Simulation summary

HSE06 predicts that monoclinic LiC2S2 [C2/m] has a conventional cell volume of 379.2 Å³, a number of atoms in the cell of 20 and a volume per atom of 18.96 Å³.
LDA predicts that Ni2Si [Pnma] has a conventional cell volume of 123.8 Å³ and a number of atoms in the cell of 12.
r2SCAN predicts that Y2OS [P4/nmm] has a conventional cell volume of 164.8 Å³, a number of formula units Z of 2 and a volume per atom of 20.60 Å³.
r2SCAN gives tetragonal AgMg2GaS4 [I-42m] a conventional cell volume (Z = 2) of 353.0 Å³ and a volume per atom of 22.06 Å³.
r²SCAN+rVV10 predicts that C13H22O [P-1] has a conventional cell volume (Z = 2) of 587.5 Å³.
PET-OMAD-S (machine-learned potential) predicts that cubic Ni3OsAl4 [Im-3m] has a conventional cell volume of 195.9 Å³ and a number of atoms in the cell of 16.
PET-OMat-S (machine-learned potential) gives trigonal BaCoO2 [P3121] a conventional cell volume (12 atoms) of 209.6 Å³.
PBE gives orthorhombic PdPt2Ni [Pmmm] a conventional cell volume of 57.90 Å³ and a number of atoms in the cell of 4.
PBE predicts that Co4Pd8PbSb3 [Pmm2] has a conventional cell volume (Z = 1) of 254.9 Å³ and a volume per atom of 15.93 Å³.
PET-OMat-S (machine-learned potential) gives VMo3Co4Si4 [P-43m] a conventional cell volume of 167.5 Å³ and a number of formula units Z of 1.
PBEsol gives orthorhombic BaSb2O6 (barium metaantimonate) [Pbam] a conventional cell volume (18 atoms) of 245.7 Å³.
vdW-DF2 gives tetragonal Cu3TaSe4 (copper tantalum selenide) [I-42m] a conventional cell volume (16 atoms) of 395.6 Å³.